Simulation summary

* NiCo$_{2}$Sn$_{2}$ (P3m1): DFT-LDA formation energy -0.1 eV/atom
* Pd$_{2}$PtSn$_{4}$ (C2/m): r2SCAN meta-GGA formation energy -0.4 eV/atom
* SrBOF3 (P21/c): r2SCAN meta-GGA formation energy -3.5 eV/atom
* trigonal Pa₂AcO₆ (P-3m1, No. 164): r2SCAN meta-GGA formation energy -3.9 eV/atom
* RbSnSb (P6$_{3}$mc): HSE06 hybrid DFT formation energy -0.4 eV/atom
* cupric arsenate (Cu$_{3}$(AsO$_{4}$)$_{2}$) (P-1): r2SCAN meta-GGA formation energy -1.1 eV/atom [observed: Cu3(AsO4)2 (P21/c): formation enthalpy -1522.6 kJ/mol (298 K)]
* SrNi(CO$_{3}$)$_{2}$ (R-3): r2SCAN+U formation energy -2.0 eV/atom
* Sc$_{8}$Zr$_{2}$ZnHg (I4/mmm): MS-PBEl (remark: doubtful: it includes the strain energy of another functional's geometry) formation energy -0.1 eV/atom